Calculations on orthorhombic V₂O₃F (Amm2) with HSE06 yield an Eg (HSE06) of 1.93 eV.
Calculations on rhombohedral lithium beryllium iron oxide LiBe₂FeO₄ (R-3m) with r2SCAN+U (remark: the magnetic order is undecided) yield a maximum local magnetic moment of 3.97 μB, a spontaneous magnetization of 0.90 T and a ferromagnetic stabilization energy relative to the lowest competing magnetic order of 0.0 meV per magnetic atom.
Calculations on tetragonal strontium zinc nitride Sr₂ZnN₂ (I4/mmm) (under 10 GPa) with PBEsol yield a calculated minimum direct band gap of 0.843 eV.
Calculations on rhombohedral silver zinc scandium sulfide AgZnScS₃ (R3m) with a switching path (energies and Berry phases in r2SCAN) yield an ideal polarisation reversal field of 21.8 MV/cm.